Calculated properties

Q: What does PET-MAD-S 1.6 (machine-learned potential) give for IrRhIn2 [Pmmm] (remark: doubtful: it relaxed to a cell whose proportions differ from the given one's by over 8%)?
A: The isotropic shear modulus μ (Hill approximation) is 51.62 GPa, the modulus of elasticity (Hill average) is 139.7 GPa, the Poisson's ratio νH in the Hill approximation is 0.353, the longitudinal sound velocity vl (polycrystalline) is 4.170 km s⁻¹, the polycrystalline transverse sound velocity is 1.987 km s⁻¹ and the Debye temperature ΘD from the average sound velocity is 260.5 K.

Q: What does HSE12 give for VCu [Pm-3m] (remark: doubtful: the cell is unstable against strain in DFT)?
A: The isotropic shear modulus μ (Hill approximation) is 45.50 GPa, the modulus of elasticity (Hill average) is 125.4 GPa, the c11 is 191.8 GPa, the c12 is 161.2 GPa, the c44 is 90.62 GPa and the Poisson's ratio νH in the Hill approximation is 0.378.

Q: What does PET-OMAD-S (machine-learned potential) give for rhombohedral SnZrBr6 [R-3, No. 148]?
A: The isotropic shear modulus μ (Hill approximation) is 10.15 GPa, the modulus of elasticity (Hill average) is 25.09 GPa, the c11 is 28.79 GPa, the c12 is 5.48 GPa, the c13 is 11.51 GPa and the c33 is 28.80 GPa.

Q: What does EAM (force field) give for W5Ta2Mo2 [Immm]?
A: The isotropic shear modulus μ (Hill approximation) is 123.6 GPa, the modulus of elasticity (Hill average) is 320.7 GPa, the Γ-point frequency of the computational cell's topmost phonon branch is 229.3 cm^-1, the formation energy referenced to the I4/mmm phases of W5Mo4 and W5Ta4 is -19.57 meV/atom, the Poisson's ratio νH in the Hill approximation is 0.297 and the longitudinal sound velocity vl (polycrystalline) is 5.060 km s⁻¹.

Q: What does MACE-MPA-0 (machine-learned potential) give for tetragonal MgHfCu4Zn2 [P4/mmm, No. 123]?
A: The isotropic shear modulus μ (Hill approximation) is 34.22 GPa, the modulus of elasticity (Hill average) is 92.38 GPa, the c11 is 175.3 GPa, the c12 is 47.64 GPa, the c13 is 91.73 GPa and the c33 is 113.4 GPa.

Task: estimate the PET-OMat-S (machine-learned potential) result for trigonal K6OTe2 [P-3m1, No. 164].
Answer: isotropic shear modulus μ (Hill approximation) 10.05 GPa, modulus of elasticity (Hill average) 24.90 GPa, c11 30.40 GPa, c12 7.59 GPa, c13 10.04 GPa and c33 26.94 GPa

Q: What does PET-MAD-S 1.6 (machine-learned potential) give for Mg4ZnTe5 [R-3m]?
A: The isotropic shear modulus μ (Hill approximation) is 22.62 GPa, the modulus of elasticity (Hill average) is 58.51 GPa, the c11 is 76.42 GPa, the c12 is 37.59 GPa, the c13 is 27.41 GPa and the c33 is 87.57 GPa.

Task: estimate the PET-OMAD-S (machine-learned potential) result for tetragonal Li2ZnAsS4 [I-42m, No. 121] (remark: doubtful: the cell is unstable against strain in DFT).
Answer: isotropic shear modulus μ (Hill approximation) 10.85 GPa, modulus of elasticity (Hill average) 30.08 GPa, c11 60.31 GPa, c12 44.39 GPa, c13 33.41 GPa and c33 55.76 GPa

Task: estimate the MACE-MPA-0 (machine-learned potential) result for tetragonal Ni3AlS4 [I-42m, No. 121].
Answer: isotropic shear modulus μ (Hill approximation) 20.77 GPa, modulus of elasticity (Hill average) 57.64 GPa, c11 98.93 GPa, c12 78.95 GPa, c13 77.99 GPa and c33 102.3 GPa

Task: estimate the DFT (r2SCAN) result for Cs2CeCl6 [Fm-3m].
Answer: isotropic shear modulus μ (Hill approximation) 5.34 GPa, modulus of elasticity (Hill average) 13.78 GPa, c11 16.30 GPa, c12 8.27 GPa and c44 6.46 GPa

Task: estimate the PET-OMAD-S (machine-learned potential) result for CdZrCu4 [F-43m].
Answer: isotropic shear modulus μ (Hill approximation) 60.09 GPa, modulus of elasticity (Hill average) 156.1 GPa, c11 187.6 GPa, c12 100.1 GPa, c44 74.30 GPa and Poisson's ratio νH in the Hill approximation 0.299

Task: estimate the SevenNet-0 (machine-learned potential) result for tetragonal Cd4HgO5 [I4/m, No. 87].
Answer: isotropic shear modulus μ (Hill approximation) 37.01 GPa, modulus of elasticity (Hill average) 101.3 GPa, c11 170.5 GPa, c12 102.7 GPa, c13 108.8 GPa and c33 173.7 GPa

Q: What does MACE-MPA-0 (machine-learned potential) give for tetragonal Ir2PdGa3 [P4/mmm, No. 123]?
A: The isotropic shear modulus μ (Hill approximation) is 42.66 GPa, the modulus of elasticity (Hill average) is 119.2 GPa, the c11 is 277.3 GPa, the c12 is 128.7 GPa, the c13 is 181.8 GPa and the c33 is 211.2 GPa.

Task: estimate the DFT-PBEsol result for orthorhombic Mn2Li5Ga [Pbam, No. 55].
Answer: isotropic shear modulus μ (Hill approximation) 15.13 GPa, modulus of elasticity (Hill average) 39.06 GPa, Poisson's ratio νH in the Hill approximation 0.290, longitudinal sound velocity vl (polycrystalline) 4.199 km s⁻¹, polycrystalline transverse sound velocity 2.282 km s⁻¹ and Debye temperature ΘD from the average sound velocity 305.3 K

Q: What does SevenNet-l3i5 (machine-learned potential) give for monoclinic Sn2Cd3STe4 [C2/m, No. 12]?
A: The isotropic shear modulus μ (Hill approximation) is 16.80 GPa, the modulus of elasticity (Hill average) is 40.74 GPa, the Poisson's ratio νH in the Hill approximation is 0.213, the longitudinal sound velocity vl (polycrystalline) is 2.688 km s⁻¹, the polycrystalline transverse sound velocity is 1.624 km s⁻¹ and the Debye temperature ΘD from the average sound velocity is 173.7 K.

Task: estimate the MACE-MPA-0 (machine-learned potential) result for Ba3SrBi2O [Immm].
Answer: isotropic shear modulus μ (Hill approximation) 19.76 GPa, modulus of elasticity (Hill average) 48.93 GPa, Γ-point frequency of the computational cell's topmost phonon branch 185.0 cm^-1, Poisson's ratio νH in the Hill approximation 0.238, longitudinal sound velocity vl (polycrystalline) 3.081 km s⁻¹ and polycrystalline transverse sound velocity 1.806 km s⁻¹

Task: estimate the PET-OMat-S (machine-learned potential) result for cubic Co2FeSi [Fm-3m, No. 225].
Answer: isotropic shear modulus μ (Hill approximation) 66.03 GPa, modulus of elasticity (Hill average) 177.1 GPa, c11 221.0 GPa, c12 167.7 GPa, c44 119.1 GPa and Poisson's ratio νH in the Hill approximation 0.341

Q: What does DFT-PBEsol give for tetragonal SrCaSi [P4_2/mmc, No. 131]?
A: The isotropic shear modulus μ (Hill approximation) is 18.86 GPa, the modulus of elasticity (Hill average) is 47.80 GPa, the c11 is 60.53 GPa, the c12 is 28.90 GPa, the c13 is 14.01 GPa and the c33 is 72.97 GPa.

Q: What does MACE-MPA-0 (machine-learned potential) give for tetragonal RuRh2Al3 [P4/mmm, No. 123]?
A: The isotropic shear modulus μ (Hill approximation) is 125.2 GPa, the modulus of elasticity (Hill average) is 311.4 GPa, the c11 is 370.6 GPa, the c12 is 120.5 GPa, the c13 is 112.7 GPa and the c33 is 384.6 GPa.

Task: estimate the PET-MAD-S 1.6 (machine-learned potential) result for triclinic Zn2Sn2Bi2PAs [P1, No. 1].
Answer: isotropic shear modulus μ (Hill approximation) 25.55 GPa, modulus of elasticity (Hill average) 65.18 GPa, Γ-point frequency of the computational cell's topmost phonon branch 309.5 cm^-1, formation energy referenced to the C2 phases of Zn2Sn2P3As and Zn2Sn2Bi3As 23.29 meV/atom, Poisson's ratio νH in the Hill approximation 0.276 and longitudinal sound velocity vl (polycrystalline) 3.579 km s⁻¹

Q: What does MACE-MPA-0 (machine-learned potential) give for trigonal IrCo4Ni [P3m1, No. 156]?
A: The isotropic shear modulus μ (Hill approximation) is 106.5 GPa, the modulus of elasticity (Hill average) is 275.7 GPa, the c11 is 407.8 GPa, the c12 is 171.3 GPa, the c13 is 120.3 GPa and the c33 is 381.9 GPa.

Task: estimate the PET-MAD-S 1.6 (machine-learned potential) result for tetragonal NbRu2Zn [P4/mmm, No. 123].
Answer: isotropic shear modulus μ (Hill approximation) 94.25 GPa, modulus of elasticity (Hill average) 244.9 GPa, c11 353.3 GPa, c12 164.8 GPa, c13 115.0 GPa and c33 341.2 GPa

Task: estimate the SevenNet-l3i5 (machine-learned potential) result for monoclinic Pb5S3Te2 [C2/m, No. 12].
Answer: isotropic shear modulus μ (Hill approximation) 21.33 GPa, modulus of elasticity (Hill average) 54.88 GPa, Poisson's ratio νH in the Hill approximation 0.286, longitudinal sound velocity vl (polycrystalline) 3.057 km s⁻¹, polycrystalline transverse sound velocity 1.673 km s⁻¹ and Debye temperature ΘD from the average sound velocity 178.3 K

Q: What does PET-OMAD-S (machine-learned potential) give for tetragonal Ti3Ga2 [P4/mbm, No. 127]?
A: The isotropic shear modulus μ (Hill approximation) is 73.09 GPa, the modulus of elasticity (Hill average) is 182.0 GPa, the c11 is 217.6 GPa, the c12 is 59.50 GPa, the c13 is 92.86 GPa and the c33 is 149.8 GPa.

Q: What does SevenNet-0+D3(BJ) (machine-learned potential) give for orthorhombic SrCaPd2O6 [Amm2, No. 38] (remark: doubtful: it relaxed to a cell whose proportions differ from the given one's by over 8%)?
A: The isotropic shear modulus μ (Hill approximation) is 60.73 GPa, the modulus of elasticity (Hill average) is 158.0 GPa, the Γ-point frequency of the computational cell's topmost phonon branch is 556.4 cm^-1, the formation energy referenced to the Cmcm phases of CaPdO3 and SrPdO3 is 2.472 meV/atom, the Poisson's ratio νH in the Hill approximation is 0.301 and the longitudinal sound velocity vl (polycrystalline) is 5.895 km s⁻¹.

Task: estimate the DFT-PBEsol result for hexagonal Fr2ZnCdAs2 [P-6m2, No. 187] (SL with (m, n) = (2, 2)).
Answer: isotropic shear modulus μ (Hill approximation) 16.53 GPa, modulus of elasticity (Hill average) 41.83 GPa, c11 70.18 GPa, c12 31.45 GPa, c13 8.86 GPa and c33 43.78 GPa

Task: estimate the MACE-MPA-0+D3(BJ) (machine-learned potential) result for Y4O4IBr3 [Cm].
Answer: isotropic shear modulus μ (Hill approximation) 18.86 GPa, modulus of elasticity (Hill average) 47.32 GPa, Γ-point frequency of the computational cell's topmost phonon branch 484.6 cm^-1, formation energy referenced to the R-3m phases of YOBr and YOI -0.109 meV/atom and Poisson's ratio νH in the Hill approximation 0.255

Task: estimate the SevenNet-l3i5+D3(BJ) (machine-learned potential) result for tetragonal Zn2SnS4 [I-4, No. 82].
Answer: isotropic shear modulus μ (Hill approximation) 22.45 GPa, modulus of elasticity (Hill average) 57.82 GPa, c11 60.98 GPa, c12 40.68 GPa, c13 35.96 GPa and c33 61.65 GPa

Q: What does PET-OMAD-S (machine-learned potential) give for monoclinic Zr2Nb2C3 [C2/m, No. 12]?
A: The isotropic shear modulus μ (Hill approximation) is 135.8 GPa, the modulus of elasticity (Hill average) is 329.0 GPa, the Poisson's ratio νH in the Hill approximation is 0.212, the longitudinal sound velocity vl (polycrystalline) is 7.228 km s⁻¹, the polycrystalline transverse sound velocity is 4.371 km s⁻¹ and the Debye temperature ΘD from the average sound velocity is 604.2 K.

Task: estimate the DFT-PBEsol result for hexagonal RbAlPH [P6_3mc, No. 186].
Answer: isotropic shear modulus μ (Hill approximation) 26.03 GPa, modulus of elasticity (Hill average) 64.37 GPa, c11 88.00 GPa, c12 33.93 GPa and c13 19.82 GPa

Task: estimate the DFT-PBEsol result for trigonal Ca2SF2 [P-3m1, No. 164].
Answer: isotropic shear modulus μ (Hill approximation) 41.23 GPa, modulus of elasticity (Hill average) 104.0 GPa, c11 115.9 GPa, c12 42.90 GPa and c13 51.75 GPa

Q: What does PET-OMAD-S (machine-learned potential) give for orthorhombic BaMg2S3 [Immm, No. 71]?
A: The isotropic shear modulus μ (Hill approximation) is 31.09 GPa, the modulus of elasticity (Hill average) is 78.73 GPa, the Poisson's ratio νH in the Hill approximation is 0.266, the longitudinal sound velocity vl (polycrystalline) is 5.314 km s⁻¹, the polycrystalline transverse sound velocity is 3.000 km s⁻¹ and the Debye temperature ΘD from the average sound velocity is 351.4 K.